Crystal  Symmetry  Case  Functional  Remark  Result
Na$_2$HPO$_4$  P2$_1$  -  r²SCAN  -  electron effective mass 0.51 m0
ZnCdS2  Pm  -  SevenNet-l3i5 (machine-learned potential)  -  E$_f$ -0.7 eV atom⁻¹
PuK$_2$F$_7$  C2/c  -  r²SCAN+U  -  E$_{hull}$ 4 meV atom⁻¹; crystallographic density D$_x$ 5.08 g/cc
WYSr$_2$O$_6$  P2$_1$/c  -  PBEsol+U  -  maximum polar-mode LO frequency ω$_{LO}$ 711 cm-1
NdZn (110)/InSe (0001) [P-6m2] interface  -  -  r²SCAN+rVV10  this method failed a lab check: work of separation  work of separation 1.42 J m⁻²
MnSmCsSe$_3$  Cmcm  at a temperature of 300 K  r²SCAN+rVV10  -  κ$_L$,a 2.3 W m-1 K-1; lattice thermal conductivity κ$_l$ in the b direction 0.66 W m-1 K-1; κ$_{ph}$ ∥ c 1.3 W m-1 K-1
Ge$_3$Se$_2$Te(010) surface  P2$_1$/m  t$_{film}$ = 6.1 Å  DFT-LDA  -  E$_{vac}$ − E$_{VBM}$ 4.8 eV
Mo3Te4S2  P3m1  -  r²SCAN+rVV10  has imaginary modes  min. phonon freq. (imag. as negative) -10 cm-1
Zr6NbRh2  C2/m  -  r²SCAN  -  free-carrier plasma frequency 2.88 eV; rms band velocity at the Fermi level 2.87 ×10⁵ m/s; resistivity–mean free path product (ρλ) 18.4 ×10⁻¹⁶ Ω m²; lowest plasma frequency ω$_p$ 2.65 eV; largest principal value of ω$_p$ 3.03 eV; ρλ product along the best axis 17.0 ×10⁻¹⁶ Ω m²
AlGa$_2$Pd  Cmcm  -  r²SCAN  -  volume 16 Å^3/atom
In$_2$MgAs$_2$  R-3m  -  r²SCAN with spin-orbit coupling  -  E$_{inv}$ (r2SCAN, negative for inverted bands) 0.45 eV
Au$_2$ZnF$_8$  P2$_1$/c  vacant F site, at (0.07, 0.1, 0.19) on a 4e lattice site  r²SCAN with HSE06 band edges  further charges may be stable  zero-phonon line for electron capture in charge state +1 2.40 eV; relaxation energy for electron capture in charge state +1 1.38 eV; peak photon energy emitted if electron capture by the +1 charge state is radiative 1.02 eV; emission bandwidth at room temperature for electron capture by a center of charge +1 0.66 eV